layered perovskite Sr2RuO4 (space group I4/mmm) by DFT (r2SCAN) (remark: has imaginary modes) → largest imaginary phonon frequency -124 cm-1
cubic potassium metaaluminate by DFT (r2SCAN) (remark: has imaginary modes) → largest imaginary phonon frequency -178 cm-1, max. phonon frequency 1027 cm-1, highest LO phonon frequency at Γ 1027 cm-1